Simulation summary

TaPdCuIn (F-43m) by LAK → cell volume (Z = 4) 271.5 Å³